Simulation summary

With vdW-DF-cx, we obtain for MgZr₃N (Pm-3m) a cell volume of 91.18 Å³, a number of formula units Z of 1 and a volume per atom of 18.24 Å³. With WC, we obtain for SnPtO₄ (Fdd2) a unit cell volume of 552.7 Å³ and a number of formula units Z of 8. With r²SCAN, we obtain for beta1-NiZn a unit-cell volume (2 atoms) of 23.14 Å³. With r²SCAN+rVV10, we obtain for TiNb₂C₃ (C2/m) a unit cell volume of 260.2 Å³ and a number of atoms in the cell of 24. Calculations on NbRh (P4/mmm) with PBEsol yield a conventional cell volume of 30.67 Å³ and a number of formula units Z of 1. With r²SCAN-L, we obtain for CoReAs₂ (P6₃/mmc) a unit-cell volume of 119.9 Å³ and a number of atoms in the cell of 8. Calculations on Hf₂TiPd₂Ni₂As₄ (Pm) with PBEsol yield a volume of the unit cell (Z = 1) of 176.5 Å³ and a volume per atom of 16.04 Å³. Calculations on MnFe4Pt2Co3 (Pm) with PET-OMat-S (machine-learned potential) yield a unit cell volume of 126.7 Å³, a number of atoms in the cell of 10 and a volume per atom of 12.67 Å³. Calculations on K₂CaBr₄ (I4/mmm) with LAK yield a unit-cell volume (14 atoms) of 524.9 Å³ and a volume per atom of 37.49 Å³. Calculations on Ti₂VSb (Ama2) with r²SCAN yield a cell volume V of 270.9 Å³ and a number of atoms in the cell of 16. Calculations on Nb₄Ir (I4/m) with HSE06 yield a unit cell volume of 169.2 Å³ and a number of formula units Z of 2. With SevenNet-l3i5 (machine-learned potential), we obtain for ScIn₃Te₆ (R3) a cell volume V (hexagonal axes) of 999.3 Å³ and a number of atoms in the cell of 30. Calculations on Mo₅Cr (C2/m) with r²SCAN yield a volume of the unit cell (12 atoms) of 180.2 Å³. Calculations on Ti₄Si₃Ge (P2/m) with PBEsol yield a unit cell volume of 116.4 Å³ and a number of formula units Z of 1. With r²SCAN+D3(BJ), we obtain for C₁₆H₁₂N₈Te₂ (P-1) a unit cell volume (Z = 1) of 425.3 Å³. Calculations on KMo2O6 (P4/mmm) with r²SCAN yield a volume of the unit cell of 114.4 Å³ and a number of atoms in the cell of 9. Calculations on metallic silver with rSCAN yield a unit cell volume (4 atoms) of 69.18 Å³. With r²SCAN, we obtain for α-Mn-type Hf₅Re₂₄ a unit-cell volume of 917.0 Å³, a number of atoms in the cell of 58 and a volume per atom of 15.81 Å³. With GFN1-xTB (tight binding), we obtain for W4Se7Te (Cm) a unit cell volume of 453.4 Å³ and a number of atoms in the cell of 24. With r²SCAN, we obtain for ScHf₈N₁₁ (Cm) a cell volume (40 atoms) of 477.6 Å³. Calculations on Sr15LaCr15TaO64 (P-4) with r²SCAN yield a cell volume of 1334 Å³ and a number of formula units Z of 1. With PBE, we obtain for Ga4N3Bi (P-4m2) a unit cell volume of 128.9 Å³ and a number of atoms in the cell of 8. Calculations on MgHg₄SeTe₄ (R3m) with PET-OMat-S+D3(BJ) (machine-learned potential) yield a volume of the unit cell (hexagonal axes) of 1008 Å³ and a number of atoms in the cell of 30. With r²SCAN, we obtain for NbNiSi3 (Cmmm) a unit cell volume (20 atoms) of 284.7 Å³. With PET-OMat-S (machine-learned potential), we obtain for C14 Laves phase CaLi2 (P63/mmc) a unit cell volume (Z = 4) of 332.0 Å³ and a volume per atom of 27.66 Å³. With r²SCAN, we obtain for RbTlCO₃ (C2/m) a unit cell volume of 473.5 Å³, a number of atoms in the cell of 24 and a volume per atom of 19.73 Å³. Calculations on Ti₃Mo (Immm) with EAM (force field) yield a unit-cell volume of 136.9 Å³ and a number of atoms in the cell of 8. With HSEsol, we obtain for Hf6Re2WPt3 (Cmmm) a conventional cell volume (Z = 2) of 418.9 Å³. With BEEF-vdW, we obtain for elemental nitrogen (P-1) a volume of the unit cell (4 atoms) of 86.09 Å³ and a volume per atom of 21.52 Å³. Calculations on LuScV3O8 (Cm) with SevenNet-0 (machine-learned potential) yield a unit cell volume (26 atoms) of 305.5 Å³. Calculations on chalcopyrite-type zinc germanium diphosphide with r²SCAN+rVV10 yield a volume of the unit cell (16 atoms) of 315.4 Å³. With PET-OMAD-S (machine-learned potential), we obtain for Hf₆C₃N (C2) a unit cell volume of 289.1 Å³, a number of atoms in the cell of 20 and a volume per atom of 14.46 Å³.